First-principles data

compound & symmetry & case & method & remark & energy of formation [eV/atom] \\
\hline
Al1 Be1 In1 S2 Se2 & C2, monoclinic & - & r2SCAN+rVV10 & - & -1.00 \\
C18H18N4O10S2 & P-1 & - & r2SCAN+rVV10 & - & -0.31 \\
Ag1 Ga1 Mg2 O3 Se1 & Cm, monoclinic & - & r2SCAN meta-GGA & - & -1.79 \\
Ba-Pt-Bi compound Ba3Pt2Bi4 & C2/m, monoclinic & - & r2SCAN+rVV10 & - & -0.84 \\
In2TiO5 & Pnma & - & r2SCAN meta-GGA & - & -2.40 \\
chromium cobalt telluride Cr3CoTe8 & C2/m, monoclinic & freestanding sheet, 1-layer-thick film & DFT-LDA & - & 0.07 \\
As3 Ca3 O1 Ta1 & Pnma, orthorhombic & - & r2SCAN meta-GGA & - & -1.67 \\
CaCu3Si2 & C2/m & - & BEEF-vdW & doubtful: it includes the strain energy of another functional's geometry & -0.24 \\
Ti5As2 & C2/m & - & r2SCAN+rVV10 & - & -0.80 \\
titanium copper phosphide TiCu2P & I4_1/amd, tetragonal & - & r2SCAN meta-GGA & - & -0.63 \\
TaZr2Mo5 & I4/mmm & - & DFT (PBEsol) & - & -0.04 \\
lanthanum lutetium oxide LaLuO3 & P2/m, monoclinic & SL with (m, n) = (1, 1) & DFT-LDA & doubtful: it includes the strain energy of another functional's geometry & -3.71 \\